Calculated properties

With DFT (r2SCAN), we obtain for V4AuGaN2 [P-6m2] a Curie temperature of 172 K, a mean field temperature of 283 K, a Curie Weiss temperature of -630 K and a magnon bandwidth of 230 meV.
With r²SCAN+U, we obtain for Mn3Cr3Sb2O16 [Cm] a Curie temperature of 62 K, a mean field temperature of 504 K, a Curie Weiss temperature of 280 K and a magnon bandwidth of 214 meV.
With DFT (r2SCAN), we obtain for V4CrCo [P4/mmm] a Curie temperature of 392 K, a mean field temperature of 678 K, a Curie Weiss temperature of -512 K and a magnon bandwidth of 790 meV.